DFT results

Q: What does r2SCAN+rVV10 give for Ba2SrAl2Sb4 (space group C2/m)?
A: The volume per atom is 33 Å^3/atom.